Computed values

## TlCu₇S₄ in P4/n
HSE06 results
theoretical band gap: 1.57 eV

## Ba2MgSi2O7 in P-421m, O vacancy, site 4e at 0.36 0.86 0.75
r²SCAN with HSE06 band edges results
remark: further charges may be stable
donor level (+/0) above Ev: 3.14 eV
donor level (+/0) below Ec: 3.13 eV

## γ-LiBO₂
r2SCAN results
F_vib(50 K): 114 meV/atom
F_vib(100 K): 114 meV/atom
F_vib(200 K): 111 meV/atom
F_vib(298 K): 105 meV/atom
F_vib(600 K): 58 meV/atom
F_vib(1000 K): -53 meV/atom

## SrIrIn in Pnma
r2SCAN results
bulk modulus: 79 GPa

## Ni₂RhPd in Pmmm
r2SCAN results
EFG Vzz (Ni): -1.65 ×10²¹ V/m²
EFG asymmetry (Ni): 0.56
absolute value of eQV_zz/h at the nickel nucleus: 6.47 MHz
highest nuclear quadrupole resonance frequency of nickel: 3.40 MHz
EFG Vzz (Rh): 0.52 ×10²¹ V/m²
EFG asymmetry (Rh): 0.43

## D022 TaNi3 in I4/mmm
PBEsol + SOC results
median phonon energy weighted by contribution to the resistivity at 77 K: 18 meV

## SrCaAgAu in F-43m
r2SCAN results
real part of the dielectric constant at a wavelength of 633 nm: -0.48
imaginary part of the dielectric function at 633 nm: 6.7

## V₃GeN in Cmcm
PBEsol+DMFT at 600 K with a fixed double counting, paramagnetic results
charge gap of the paramagnetic DMFT solution: 0.0 eV
m*/m_DFT from DMFT: 1.31
Sommerfeld coefficient γ per formula unit from DMFT: 13.4 mJ/(mol K²)
highest DMFT-calculated instantaneous local moment along the quantization axis: 1.85 μ_B
largest long-lived local moment along one axis in paramagnetic DMFT: 0.20 μ_B

## BaPd₃Zn₂ in P6/mmm
r2SCAN results
electron–phonon coupling constant λ: 0.22
percentage of the electron-phonon coupling constant λ from the three lowest branches: 32 %
superconducting transition temperature: 0.00 K
Tc^aniso: 0.00 K
γ (with electron-phonon mass enhancement): 5.0 mJ/(K² mol of formula units)
spin-summed density of states at the Fermi energy: 0.29 per eV per atom

## C10H6AgNO2 in C2/c
r²SCAN+rVV10 results
electron occupation of the 2p subshell per nitrogen atom: 3.5
occupied N 2p band centre relative to the VBM: -4.64 eV
electron occupation of the 1s subshell per hydrogen atom: 0.7
occupied H 1s band centre relative to the VBM: -6.62 eV

## Sn₃GeO₅ in P2₁
r2SCAN results
powder SHG coefficient: 2.27 pm/V
maximum SHG coefficient d for parallel pump and harmonic polarizations: 3.16 pm/V
Miller's ratio: 0.025 pm/V

## CuInSe₂ in P-4m2, -1.5% (001) biaxial strain
AK13 results
theoretical band gap: 0.51 eV
lab value: unstrained CuInSe2 (chalcopyrite, I-42d): band gap = 1.02 eV

## Ti₂MoAu in Fm-3m
EAM (force field) results
remark: without LO-TO splitting
highest optical phonon frequency at Γ: 210 cm-1

## amorphous (SnO₂)₀.₈₁₃(Ga₂O₃)₀.₀₉₉(ZnO)₀.₀₈₈
r²SCAN+rVV10 results
remark: a learned potential made the glass
dens.: 6.428 g/cm3
E-modulus: 133.559 GPa
mean number of nearest neighbours around a cation: 5.611
mean bond length ⟨d⟩: 2.041 Å
ΔE_form: -1.775 eV/atom

## MgLaCu₂ in P6₃/mmc
HSE06 results
remark: doubtful: it includes the strain energy of another functional's geometry
heat of formation: -0.19 eV/atom

## C10H12N4O5 in P-1
HSE06 results
theoretical smallest direct gap: 5.61 eV
theoretical Eg (with SOC): 5.60 eV

## LiIn2S3Br in R-3m
HSE06 results
theoretical smallest direct gap: 2.72 eV
theoretical Eg (with SOC): 2.72 eV

## BaLa₂Se₄ in I-42d, T/K = 300
r²SCAN+rVV10 results
lattice thermal conductivity κL of an individual 100 nm crystallite along the a axis: 1.2 W/m-K
b-axis lattice thermal conductivity of a single 100 nm grain: 1.2 W/m-K
c-axis lattice thermal conductivity of a single 100 nm grain: 1.3 W/m-K

## ZrNbF₆ in Fm-3m, same cell size and shape as TiNbF₆
r²SCAN+SOC results
remark: doubtful: a missing or small moment may come from starting with too little spin, or none
DOS near EF (about ±0.2 eV): 0.918 states/eV per atom

## Sr3IrZn in Pmmn
r2SCAN results
density of states at the Fermi level: 0.57 per eV per atom

## Sc5HfN5 in C2/m
r2SCAN results
unscreened plasma frequency ωp from the r²SCAN functional: 3.82 eV
300 K resistivity of 8-nm-wide square nanowires calculated with the r²SCAN functional: 34.3 uOhm cm
phonon-limited resistivity at 77 K from the Ziman formula (r2SCAN): 0.89 uOhm cm
Drude relaxation time at 300 K (r2SCAN): 16.8 fs
r2SCAN phonon-limited TCR at 300 K: 0.499 % per K
maximum-to-minimum directional resistivity ratio from the r²SCAN functional: 1.27

## Pt₆In₂B in Fm-3m
r2SCAN results
small-sphere absorption in water over the 400–700 nm range: 16 μm²/μm³
small-sphere absorption in water over the 700–1350 nm range: 2.5 μm²/μm³

## MgBeTe2 in Pmn21
r²SCAN+rVV10 and r²SCAN results
position of the strongest Raman peak: 121 cm-1
% of total integrated Raman intensity in the dominant peak: 39
Raman scattering efficiency of the most intense mode: 250 ×10⁻⁹ per cm per sr
total Raman scattering efficiency S: 650 ×10⁻⁹ per cm per sr
average electronic dielectric constant: 5.95

## Cs₅PS₄Cl₂ in Amm2
r²SCAN+rVV10 results
electron occupation of the 5p subshell per cesium atom: 6.0
occupied Cs 5p band centre relative to the VBM: -7.92 eV
electron occupation of the 3p subshell per phosphorus atom: 2.8
electron occupation of the 3p subshell per sulfur atom: 4.9
occupied S 3p band centre relative to the VBM: -1.46 eV
electron occupation of the 3p subshell per chlorine atom: 5.8